wurtzite cadmium oxide; DFT-HSE06; conventional cell volume (Z = 2): 65.24 Å³
hexagonal Cu6Ir3Pt (P-6m2); SevenNet-0 (machine-learned potential); conventional cell volume (10 atoms): 135.0 Å³; volume per atom: 13.50 Å³
Ga3AlN3As (Pm); DFT-PBEsol; conventional cell volume: 108.1 Å³; number of formula units Z: 1
MoNi4 (I4/m); PET-OMAD-S (machine-learned potential); conventional cell volume: 112.4 Å³; number of atoms in the cell: 10
In3GaS2Se4 (Cm); DFT-PBEsol; conventional cell volume (20 atoms): 631.6 Å³
orthorhombic Ca3Zn9Al2 (Immm); DFT-r2SCAN; conventional cell volume: 511.6 Å³; number of formula units Z: 2
orthorhombic Co4RhIr (Immm); DFT-r2SCAN; conventional cell volume: 145.8 Å³; number of formula units Z: 2
cubic perovskite PbMoO3 (Pm-3m); r²SCAN+rVV10; conventional cell volume: 63.43 Å³; number of formula units Z: 1
tetragonal CaRu2BSn2 (P4/mmm); DFT-HSE06; conventional cell volume (Z = 1): 109.4 Å³
Sc3Rh2Ge4 (C2/m); DFT-r2SCAN; conventional cell volume (Z = 2): 315.2 Å³
MnAu2Ag (I-4m2); DFT-PBEsol; conventional cell volume: 129.6 Å³; number of formula units Z: 2
monoclinic Mn7CrO16 (P2/m); r²SCAN+U; conventional cell volume: 264.2 Å³; number of formula units Z: 1
LaAg2AlPb (P4/mmm); PET-MAD-S 1.6 (machine-learned potential); conventional cell volume: 235.4 Å³; number of formula units Z: 2; volume per atom: 23.54 Å³
CaCoGe2O6 (C2/c); r²SCAN+U; conventional cell volume (40 atoms): 478.8 Å³
Re3Se4Cl (P-1); SevenNet-l3i5+D3(BJ) (machine-learned potential); conventional cell volume (16 atoms): 345.3 Å³
cubic Laves phase PuRh2; PET-OMat-S (machine-learned potential); conventional cell volume (Z = 8): 418.9 Å³